Simulation summary

trippkeite copper(II) metaarsenite
functional: HSE06
spin moment of Cu: 0.76 μB